Computed values

Task: estimate the DFT-r2SCAN result for Al3BaIr in Pm-3m.
Answer: unscreened plasma energy of the conduction electrons 2.59 eV, lowest-energy plasmon 12.39 eV, solar absorptance α_s (opaque) 57 %, visible light transmittance of a 10 nm film 27 % and average interband dielectric loss factor ε″ over the 800–2500 nm band 13

Q: What does DFT-r2SCAN give for Mg2Pt3Si2 in R3m?
A: The DOS(E_F) is 0.51 per eV per atom.

Q: What does DFT-r2SCAN give for GeNiPt5Si2 in Amm2?
A: The formation energy per atom is -0.51 eV/atom.

Task: estimate the DFT-r2SCAN result for GeO4PbSr in P212121 (at 300 K).
Answer: lattice thermal conductivity along the a axis 1.5 W/(m·K), lattice contribution to the b-axis thermal conductivity 1.4 W/(m·K) and LTC along the c-axis 1.7 W/(m·K)

Q: What does r²SCAN+rVV10 give for F-43m DyNiSb(100) on R-3 Ba2BiSbO6(01-12), fit 3?
A: The minimum interfacial distance is 2.11 Å.

Task: estimate the r²SCAN+rVV10 result for AgTe2Y in P-421m.
Answer: hydrostatic piezoelectric coefficient d_h 0.0 pC/N, max. piezoelectric shear coefficient d_shear 14.3 pC/N and highest piezoelectric coupling k² for thickness-shear vibration 2.1 %

Task: estimate the DFT-r2SCAN result for ScRhIr2B2 in Cmmm.
Answer: principal EFG component V_zz at the B site -0.07 ×10²¹ V/m² and highest pure quadrupole resonance frequency of boron 0.040 MHz

Task: estimate the PBEsol+DMFT at 600 K with a fixed double counting result for AlGaMn in P4/nmm (double counting: fixed, bands: pbesol, kelvin: 600).
Answer: magnetic-ion share of the DMFT DOS at the gap edge where that share is smaller (0 if gapless or if a wide band sets the gap) 0.00 % and average long-lived magnetic moment of the Mn atoms from DMFT 2.25 μB

Task: estimate the HSEsol result for Sc3C in Immm.
Answer: computed bandgap 0.00 eV

Task: estimate the PET-OMat-S (machine-learned potential) result for Ca2VO3 in Immm.
Answer: bulk modulus K 115 GPa

Q: What does DFT-r2SCAN give for LaZn7 in Immm?
A: The wavelength at the reflectance minimum is 400 nm and the reflectance at the dip is 52 %.

Task: estimate the r²SCAN+rVV10 and PBEsol+U result for MnGa2Te3S in P1.
Answer: static k value 11.6

Task: estimate the r²SCAN with spin–orbit coupling result for holes in LaPdP in P63/mmc (remark: The undoped crystal's own electrons and holes change the coefficient by 10 μV/K or more up to 10²⁰ per cm³ at 300 K, up to 10²¹ at 600 K and up to 10²¹ at 900 K, and the second set's often at heavier doping and lower temperature too. Those values, of which some even have their sign reversed, hang on the overlap, and on giving electrons and holes the same relaxation time. r2SCAN can close a real gap. HSE06 gives these bands no gap).
Answer: thermoelectric power (TEP) at 900 K with doping of 1e+20 per cubic centimetre -4 uV/K and thermoelectric power (TEP) at 900 K with doping of 1e+21 per cubic centimetre 21 uV/K

Q: What does DFT-r2SCAN give for BaCu2(PO4)2·H2O in P212121?
A: The computed bandgap is 1.74 eV.

Task: estimate the DFT-r2SCAN result for Na3Al(HPO4)(PO4)(OH) in C2/m.
Answer: E(VB) − E(VB−1) 0.15 eV

Q: What does r²SCAN with HSE06 band edges give for Al on Mg's site in magnesite (MgCO3) in R-3c (remark: further charges may be stable)?
A: The donor level (+/0) above E_v is 6.34 eV and the donor level (+/0) below E_c is 0.82 eV.

Task: estimate the DFT-r2SCAN result for CP3S4Sc8 in R-3m.
Answer: unscreened plasma energy of the conduction electrons 4.26 eV, minimum unscreened plasma energy over polarizations 3.95 eV, lowest-energy plasmon 1.40 eV, optical transparency window width ΔE above the plasmon 0.00 eV, solar absorptance α_s (opaque) 60 % and visible light transmittance of a 10 nm film 49 %

Q: What does DFT-r2SCAN give for K3Al2H9 in P63/mmc?
A: The principal EFG component V_zz at the Al site is 1.23 ×10²¹ V/m², the electric field gradient asymmetry η at the aluminum nucleus is 0.00, the unsigned quadrupole coupling constant (QCC) of Al is 4.37 MHz and the highest pure quadrupole resonance frequency of aluminum is 1.31 MHz.

Task: estimate the r²SCAN+rVV10 result for BiIrS3 in Pnma.
Answer: calculated density 8.26 g/cm^3 and cohesive energy (E_coh) 4.37 eV/atom

Q: What does r²SCAN with HSE06 band edges give for a Ge-on-Cu antisite in orthorhombic CdCu2GeS4 (remark: further charges may be stable)?
A: The no. of unpaired electrons for defect charge +2 is 1 and the no. of unpaired electrons for defect charge +1 is 0.00.

Task: estimate the DFT-r2SCAN result for AlMnPd2 in P4/mmm.
Answer: principal EFG component V_zz at the Pd site -2.51 ×10²¹ V/m², electric field gradient asymmetry η at the palladium nucleus 0.33, unsigned quadrupole coupling constant (QCC) of Pd 40.0 MHz, highest pure quadrupole resonance frequency of palladium 11.8 MHz, principal EFG component V_zz at the Mn site 2.05 ×10²¹ V/m² and electric field gradient asymmetry η at the manganese nucleus 0.00

Task: estimate the DFT-r2SCAN result for Zn4SSePo2 in I-42m (+3% uniaxial strain along [110]).
Answer: strain energy per atom 4.667 meV/atom and stress along the uniaxial loading direction (positive for tension) 1.900 GPa

Task: estimate the DFT-r2SCAN result for FeMo4Nb5 in P4/mmm.
Answer: net magnetization 0.074 T and spin polarization at the Fermi level 9 %

Task: estimate the Boltzmann equation in PBEsol result for chalcopyrite AgGaS2 in I-42d (temperature: 300).
Answer: isotropic average of κ_ph at T = 300 K from the Peierls-Boltzmann equation at the PBEsol level 1.37 W/(m·K), smallest eigenvalue of κ_lat (PBEsol, phonon BTE, T = 300 K) 1.26 W/(m·K), ratio of κ_ph in the most conductive direction to that in the least conductive (300 K, Boltzmann equation, PBEsol) 1.13, average fractional linewidth Γ/ω at T = 300 K from the phonon BTE with PBEsol force constants 2.64 % and fraction of lattice thermal conductivity due to wave-like tunneling at 300 K from the Boltzmann transport equation with PBEsol 8.28 %
Experiment gives it a thermal conductivity of 1.4 W/(m K) (chalcopyrite).